DFT results

Crystal; Symmetry; Functional; Remark; Result
MnS2; P6_3mc, No. 186; MS1; other calculations of this phase find no net moment; total spin moment per formula unit 3.00 μB
BLa2Pt4; C2/m, No. 12; r2SCAN; -; total spin moment 0.00 μB per formula unit
Cl2MnN3SSe; P-1, No. 2; r2SCAN+rVV10; another spin order may be lower; net magnetic moment 2.0 μB/formula unit
Al3Mn4Ta; P4/mmm, No. 123; PBEsol; another spin order may be lower; total spin moment per formula unit 5.55 μB